First-principles data

[r²SCAN] FeAlB in Cmcm: bulk modulus = 180 GPa
[r²SCAN] TbCr2Si2 in I4/mmm: bulk modulus = 102 GPa
[r²SCAN] Sc6AsP2Te3 in C2/m: bulk modulus = 82 GPa
[r²SCAN] Hf₂RhGa₃ in P6₃/mmc: bulk modulus = 144 GPa
[r2SCAN+U] Cu₂SnO₄ in I4₁/amd: bulk modulus = 103 GPa
[r²SCAN] Ga3Al5 in Cmmm: bulk modulus = 78 GPa
[optPBE-vdW] cubic Sc₃In: bulk modulus = 62 GPa
[r²SCAN] ThGa₂ in I4₁/amd: bulk modulus = 103 GPa
[r2SCAN+rVV10] Na2LiAlP2 in Ibam: bulk modulus = 42 GPa
[r²SCAN] Mn2AuS4 in Fd-3m: bulk modulus = 86 GPa
[r²SCAN] SrCa₅Au₆ in Cmmm: bulk modulus = 53 GPa
[GGA-PBEsol] KNa₄CuO₂Se in P4/mmm: bulk modulus = 35 GPa
[r²SCAN] Ba4Ti11O26 in P1: bulk modulus = 119 GPa
[r²SCAN] Sc₃RhInAl₂Ge₂ in Amm2: bulk modulus = 108 GPa
[r²SCAN] CaCu2O4 in Pbcm: bulk modulus = 81 GPa
[r2SCAN+rVV10] Ca₄YSe₅ in I4/mmm: bulk modulus = 60 GPa